r²SCAN+rVV10 predicts that PdC10N2H10Cl2 in P-1, no. 2 has a bulk over shear modulus of 2.57, a longitudinal sound speed of 3.16 km/s, a transverse sound speed of 1.60 km/s, a mean sound speed of 1.79 km/s, a Debye temperature of 241 K and a minimum lattice thermal conductivity of 0.72 W/(m K).